CuAsS2 (Pnma) was studied in HSE06, where its theoretical band gap Eg equals 1.2 eV.
BaMnSi (Cmcm) was studied in r2SCAN with spin–orbit coupling, where its MAE per unit volume equals 0.31 MJ/m³.